Simulation summary

compound & space group & case & theory & remark & result \\
\hline
Zn$_2$SiTe$_4$ & I$\bar{4}$2m, no. 121 & - & r2SCAN+rVV10 and r2SCAN & - & elastic constant (C11) 56.0 GPa; elastic constant (C12) 17.8 GPa; elastic constant (C13) 31.5 GPa; elastic constant (C33) 52.1 GPa; elastic constant (C44) 32.1 GPa; elastic constant (C66) 21.9 GPa \\
La3Tl & Pm-3m & - & DFT-r2SCAN & - & log moment slope with log volume 4.73; hydrostatic bulk modulus 37.8 GPa \\
K$_2$TlCuBr$_4$ & Cmcm, no. 63 & - & r2SCAN+rVV10 & - & theoretical least direct gap with spin-orbit coupling 2.36 eV \\
tetragonal AlInAs$_2$(112) [zincblende (110)]/SiO$_2$(100) (P4$_1$2$_1$2) & - & - & r2SCAN+rVV10 with HSE06 band edges & - & valence offset (film less substrate) 3.16 eV; conduction offset (film less substrate) -2.99 eV \\
Ni$_2$Ge(BO$_3$)$_2$ (0001) & R$\bar{3}$, no. 148 & outermost layer a half layer of Ge, subsurface BO$_3$ & r2SCAN+U+rVV10 & - & moment within spheres of topmost atoms (Ni) 1.68 μB \\
In$_x$Ga$_{1-x}$As (x = 0.3125)/In$_{0.625}$Ga$_{0.375}$As$_{0.1875}$P$_{0.8125}$ heterostructure, coherently strained to (001)-oriented In$_{0.25}$Ga$_{0.75}$As & - & - & HSE06 with spin–orbit coupling & - & electron barrier from the first layer into the second 0.266 eV; hole barrier from the first layer into the second 0.373 eV; theoretical first layer's gap 0.809 eV; theoretical second layer's gap 1.45 eV \\
SrLaMg$_2$Rh & P4/mmm, no. 123 & - & DFT-r2SCAN & - & field gradient Vzz (Sr) 0.07 ×10²¹ V/m²; field gradient's asymmetry (Sr) 0.00; quadrupole coupling size (Sr) 0.500 MHz; highest NQR line (Sr) 0.083 MHz; field gradient Vzz (La) -3.42 ×10²¹ V/m²; field gradient's asymmetry (La) 0.00 \\
Yb$_2$WO$_6$ & P2/c, no. 13 & - & DFT-r2SCAN & - & magnetisation 0.22 T \\
CsRb$_2$CuO$_2$ & I4/mmm, no. 139 & - & r2SCAN+rVV10 shifted to the HSE06 gap & - & onset of direct absorption at 1 per μm 3.30 eV; theoretical onset above band gap 0.46 eV; onset of direct absorption at 10 per μm 4.32 eV; direct absorption at 589 nm 0.00 per μm; efficiency of an ideal solar cell 0.5 μm thick by direct absorption 2.1 % \\
Fe3Ni13 & P-6m2 & j: 0.1, double counting: fixed, bands: r2scan, kelvin: 600, wavelength: 5000 & r2SCAN+DMFT at 600 K with J = 0.1 eV and a fixed double counting & - & paramagnet's gap in DMFT's optics 0.0 eV; reflectance at 5000 nm by DMFT 90 %; absorption coefficient at 5000 nm by DMFT 43.8 per μm; weight of the conductivity under 0.5 eV by DMFT, as a share of the bands' 78 %; solar absorptance of a metal's flat surface by DMFT 29.3 %; daylight transmittance of a metal's 10 nm film by DMFT 27 % \\
ordered SnS$_{0.25}$Se$_{0.75}$ & R$\bar{3}$m, no. 166 & -3.6% uniaxial deformation along [1$\bar{1}$00] & vdW-DF-C09 & without LO-TO splitting & top optical phonon 209 cm-1 \\
ordered Ga$_{0.6}$Al$_{0.4}$P$_{0.8}$Sb$_{0.2}$ & R3m, no. 160 & - & SevenNet-0 (machine-learned potential) & - & energy of formation -0.42 eV/atom \\